We ran DFT-r2SCAN on the 155Gd Mössbauer spectrum of cubic Gd4 Mg1 Rh1 (#216) and found that its average isomer shift relative to the SmPd3 source is 0.08 mm/s.